First-principles data

When PtSeTe (space group C2/m) (+1.5% shear strain between [010] and [001]) is calculated with LDA, the density of states within about 0.2 eV of the Fermi level is 0.405 states/eV per atom, the energy relative to the unstrained cell is 0.769 meV/atom and the shear stress is 0.732 GPa.
We ran r²SCAN+rVV10 on rhombohedral Ta₂Al₄C₅ (space group #166) and found that its volume is 11.2 Å³/atom.
We ran r²SCAN on tetragonal LaPd₅Sn (space group #123) and found that its states at Fermi level with spin-orbit coupling is 0.17 per eV per atom.
When monoclinic Cd₇(HPO₄)₂(PO₄)₂(SeO₃)₂ (space group #14) is calculated with r²SCAN, the formation energy is -1.75 eV/atom.
When tetragonal KCs₂F₃ (space group #139) is calculated with PBEsol, the lowest optical phonon at the zone centre (negative if imaginary) is -125.2 cm⁻¹, the mean electronic relative permittivity is 2.119, the long-wavelength refractive index (mean over directions) is 1.456 and the birefringence (extraordinary less ordinary index) is -0.021.
When Pd20Te7 (space group R-3) is calculated with r²SCAN+rVV10, the density of states within about 0.4 eV of the Fermi level is 0.419 states/eV per atom.
When orthorhombic La₂TiS₅ (space group #62) is calculated with r²SCAN, the electron density of states mass is 6.7 m_e, the effective density of conduction states at 300 K is 4.4e+20 per cm³, the distance to the next conduction band is 0.00 eV, the hole mass is 0.61 m_e, the hole density of states mass is 0.66 m_e and the effective density of valence states at 300 K is 1.4e+19 per cm³.
When monoclinic Co₃In₃P₄ (space group #11) is calculated with r²SCAN+rVV10, the density is 6.47 g/cm³, the energy above competing phases is 117 meV/atom, the cohesive energy is 3.98 eV/atom and the states at Fermi level is 0.41 per eV per atom.
We ran r²SCAN on tetragonal Sr₂NiPd₃As₄ (space group #115) and found that its field gradient Vzz (Sr) is 0.57 ×10²¹ V/m², its field gradient's asymmetry (Sr) is 0.40, its quadrupole coupling size (Sr) is 4.20 MHz, its highest NQR line (Sr) is 0.692 MHz, its field gradient Vzz (Ni) is -0.85 ×10²¹ V/m² and its field gradient's asymmetry (Ni) is 0.00.
When monoclinic MgHgZnCdS₄ (space group #8) is calculated with PET-OMAD-S (machine-learned potential), the volume is 22.8 Å³/atom.
When tetragonal ThCr₂Si₂ (space group #139) is calculated with PBEsol, the resistivity at 300 K (a) is 88 μΩ cm and the resistivity at 300 K (c) is 120 μΩ cm.
We ran r²SCAN on orthorhombic ZrAuB (space group #63) and found that its field gradient Vzz (Zr) is -1.89 ×10²¹ V/m², its field gradient's asymmetry (Zr) is 0.58, its quadrupole coupling size (Zr) is 8.04 MHz, its highest NQR line (Zr) is 2.28 MHz and its field gradient Vzz (B) is 0.58 ×10²¹ V/m².
When Ni2IrSn4 (space group R-3m) is calculated with r²SCAN, the states at Fermi level with spin-orbit coupling is 0.37 per eV per atom.
We ran r²SCAN on trigonal SrGaNpO₆ (space group #163) and found that its formation energy is -2.62 eV/atom.
When a lanthanum atom occupying a strontium lattice site (La_Sr) in monoclinic SrTiSiO₅ (space group #15) (Δμ at the growth limit of lowest defect ΔHf) is calculated with r²SCAN with HSE06 band edges (remark: further charges may be stable), the formation energy with Fermi level at valence band top (charge +1) is -4.07 eV.
We ran r²SCAN+rVV10 on rhombohedral YIn₃Se₄ (space group #166) (temp. 300 K) and found that its frequency below which heat is carried (50%) is 48 cm-1 and its frequency below which heat is carried (90%) is 159 cm-1.